Computed values

compound  space group  theory  remark  result
intermetallic TiFe$_6$Co$_3$  Pmmm  PBE  -  unit cell volume (Z = 2) 236.6 Å³
Ag2GaS3  Cc  r²SCAN  -  unit cell volume (Z = 4) 526.8 Å³
W$_3$SnC (tungsten tin carbide)  Pm$\bar{3}$m  r²SCAN  -  unit cell volume 73.94 Å³; number of atoms in the cell 5
RbNaRhCl$_6$ (rubidium sodium rhodium chloride)  P312  r2SCAN+rVV10  -  conventional cell volume 266.7 Å³; number of formula units Z 1; volume per atom 29.63 Å³
KSbO2  C2/c  PBEsol  -  unit cell volume (Z = 4) 293.8 Å³
intermetallic Mn$_9$Al  P2$_1$  r²SCAN  -  conventional cell volume (20 atoms) 284.4 Å³
YGaAlN$_3$ (yttrium gallium aluminum nitride)  Imm2  PBE  -  volume of the conventional unit cell (12 atoms) 134.6 Å³; volume per atom 11.21 Å³
ZrSn2GeO8  I-4  r²SCAN  -  unit cell volume (24 atoms) 261.4 Å³
KSnAs (potassium tin arsenide)  R3m  HSEsol  -  conventional cell volume (hexagonal axes) 276.9 Å³; number of atoms in the cell 9
phenacite-type dilithium tungstate  -  MACE-MPA-0 (machine-learned potential)  -  unit cell volume (hexagonal axes) 1837 Å³; number of formula units Z 18
ZnHf2O5  Cmc21  r²SCAN  -  conventional cell volume 1845 Å³; number of atoms in the cell 160; volume per atom 11.53 Å³
zinc-blende indium monobismuthide  -  WC  -  conventional cell volume (8 atoms) 308.0 Å³
Li2Fe2SeO6  C2/m  PBE+U  -  unit cell volume (22 atoms) 236.9 Å³
Co2Zn  I4/mmm  r²SCAN  -  volume of the conventional unit cell (6 atoms) 70.26 Å³
intermetallic LaNiZnGa$_2$  I$\bar{4}$m2  OFR2  -  cell volume V 180.4 Å³; number of formula units Z 2; volume per atom 18.04 Å³
CdAlAsSe  R3m  HSE06  -  volume of the unit cell (hexagonal axes) 305.4 Å³; number of atoms in the cell 12
SrNi$_2$GeN  Cmcm  r²SCAN  -  unit cell volume (Z = 4) 293.2 Å³
ordered Zr$_{0.5}$Ti$_{0.5}$S$_2$  Imma  r²SCAN  -  cell volume V 522.8 Å³; number of atoms in the cell 24
alpha-PbO2-type germanium(IV) oxide  -  r²SCAN  -  unit cell volume (Z = 4) 109.6 Å³
intermetallic Al$_2$Rh  P4/mmm  MACE-MPA-0 (machine-learned potential)  -  conventional cell volume 50.55 Å³; number of atoms in the cell 3
intermetallic NbMo$_2$  Fmmm  vdW-DF2  -  unit cell volume (12 atoms) 210.0 Å³; volume per atom 17.50 Å³
Zn$_2$GaNO$_2$  Cmc2$_1$  r²SCAN  -  cell volume 280.8 Å³; number of atoms in the cell 24
zirconium trisulphide  P2$_1$/m  GFN1-xTB (tight binding)  doubtful: it relaxed to a cell whose proportions differ from the given one's by over 8%  unit cell volume (8 atoms) 151.5 Å³
MoCoBa2O6  Fm-3m  r²SCAN  -  unit cell volume (40 atoms) 527.2 Å³
Sc2Pb  P4/nmm  r²SCAN  -  volume of the conventional unit cell (6 atoms) 146.6 Å³; volume per atom 24.43 Å³
ScRu$_6$P$_4$ (scandium ruthenium phosphide)  P$\bar{6}$m2  MS-B86bl  -  unit cell volume 149.5 Å³; number of formula units Z 1
Ba$_4$PtSe$_3$ (barium platinum selenide)  Pm$\bar{3}$m  r2SCAN+rVV10  -  conventional cell volume 280.6 Å³; number of atoms in the cell 8
Ga$_2$Al$_2$PSb$_3$  R3m  PBEsol  -  cell volume V (hexagonal axes) 643.2 Å³; number of formula units Z 3
1:2 ordered perovskite barium magnesium tantalum oxide  -  PET-OMAD-S (machine-learned potential)  -  unit-cell volume (Z = 1) 203.1 Å³
Ca$_2$Ge$_7$O$_{16}$  P$\bar{4}$b2  HSE06  -  volume of the unit cell (Z = 2) 603.0 Å³
CsHBrCl  Pmmn  r2SCAN+rVV10  -  volume of the unit cell (Z = 2) 282.6 Å³; volume per atom 35.32 Å³
intermetallic CoCu  Cmmm  PET-OMat-S (machine-learned potential)  -  volume of the unit cell (4 atoms) 45.80 Å³